DFT results

RuScN (Amm2) by DFT-r2SCAN -> total moment μ_tot 0.00 μB per formula unit
Mn2Fe3SbP6O24 (R3) by r2SCAN+U -> net magnetic moment 5.00 μB/formula unit
BiSbBr6 (R3) by HSE06+D3 -> net moment per formula unit 0.00 μB
PdLiH (P4/mmm) by DFT-r2SCAN -> magnetic moment 0.00 μB per formula unit
Al2TiLa3O9 (P-3m1) by RPBE (remark: another spin order may be lower) -> total spin moment 0.96 μB per formula unit
VTiO4 (I-4m2) by DFT (LDA) -> net magnetic moment 0.97 μB/formula unit
HgMn2Mg3S6 (P3m1) by r2SCAN+rVV10 (remark: not the ground state) -> total magnetic moment 10.00 μB/formula unit
ZnCuYAs2 (P3m1) by r2SCAN+rVV10 -> total moment μ_tot 0.00 μB per formula unit
LiBeB5As (C2/m) by r2SCAN+rVV10 -> total magnetic moment per formula unit 0.00 μB
NaFeHf2O6 (Amm2) by WC (remark: not the ground state) -> total spin moment 5.0 μB per formula unit
Fe2NaAs2 (I4/mmm) by DFT-r2SCAN -> magnetic moment per formula unit 0.00 μB
CsTiO4H3 (R-3m) by DFT-HSE06 -> total spin moment 0.00 μB per formula unit
Ni2HfGa (Fm-3m) by MS2 -> magnetic moment 0.00 μB per formula unit
YLiI4 (P2/m) by r2SCAN+D4 -> net moment per formula unit 0.00 μB
GaAlP2O8 (C2) by DFT-r2SCAN -> total magnetic moment per formula unit 0.00 μB
VNi2Ge (P2_1/m) by DFT-r2SCAN -> total magnetic moment 0.00 μB/formula unit